Simulation summary

## In2AlN3 (Cmc21), interstitial Na
r²SCAN results
remark: may include the filling of a band
Na binding energy (one added atom): -2.70 eV
voltage for inserting one sodium atom: -2.70 V